Computed values

Formula & Functional & Remark & Allen-Feldman thermal conductivity at 300 K [W/(m K)] & Thermal diffusivity at 300 K [mm²/s] \\
\hline
amorphous (HfO$_{2}$)$_{0.525}$(SiO$_{2}$)$_{0.383}$(Al$_{2}$O$_{3}$)$_{0.093}$ & r²SCAN+rVV10 & a learned potential made the glass; this method failed its lab check; its conductivities tend to be low & 0.700 & 0.311 \\